{"compound": "a-Sb58S37Ge5", "method": "r²SCAN+rVV10", "remark": "a learned potential made the glass; this method failed its lab check; its conductivities tend to be low", "harmonic (Allen-Feldman) thermal conductivity at 600 K [W/(m K)]": 0.165}
{"compound": "a-Se70Te25As5", "method": "r²SCAN+rVV10", "remark": "a learned potential made the glass; this method failed its lab check; its conductivities tend to be low", "harmonic (Allen-Feldman) thermal conductivity at 100 K [W/(m K)]": 0.120, "harmonic (Allen-Feldman) thermal conductivity at 150 K [W/(m K)]": 0.124, "harmonic (Allen-Feldman) thermal conductivity at 200 K [W/(m K)]": 0.126, "harmonic (Allen-Feldman) thermal conductivity at 250 K [W/(m K)]": 0.126, "harmonic (Allen-Feldman) thermal conductivity at 400 K [W/(m K)]": 0.127, "harmonic (Allen-Feldman) thermal conductivity at 500 K [W/(m K)]": 0.127}
{"compound": "a-In2O3-ZnO (molar ratio 49.3:50.7)", "method": "r²SCAN+rVV10", "remark": "a learned potential made the glass; this method failed its lab check; its conductivities tend to be low", "harmonic (Allen-Feldman) thermal conductivity at 100 K [W/(m K)]": 0.450, "harmonic (Allen-Feldman) thermal conductivity at 150 K [W/(m K)]": 0.579, "harmonic (Allen-Feldman) thermal conductivity at 200 K [W/(m K)]": 0.666, "harmonic (Allen-Feldman) thermal conductivity at 250 K [W/(m K)]": 0.725, "harmonic (Allen-Feldman) thermal conductivity at 400 K [W/(m K)]": 0.813, "harmonic (Allen-Feldman) thermal conductivity at 500 K [W/(m K)]": 0.838}
{"compound": "a-B45H10N45 (mass density 3.070 g cm⁻³)", "method": "r²SCAN+rVV10", "remark": "a learned potential made the glass; the glass is under strong stress; this method failed its lab check; its conductivities tend to be low", "harmonic (Allen-Feldman) thermal conductivity at 600 K [W/(m K)]": 3.35}